Computed values

Compound & Space group & Functional & Result \\
\hline
triclinic C10H14LiN5O3 & P-1 & r2SCAN+rVV10 & average QTAIM charge of Li 0.90 e; average QTAIM charge of C 0.60 e; average QTAIM charge of O -1.15 e; average QTAIM charge of N -0.80 e; average QTAIM charge of H 0.04 e \\
tetragonal Ca2BaSbAs & P4mm & r2SCAN+rVV10 & average QTAIM charge of Ba 1.37 e; average QTAIM charge of Ca 1.38 e; average QTAIM charge of Sb -2.06 e; average QTAIM charge of As -2.07 e \\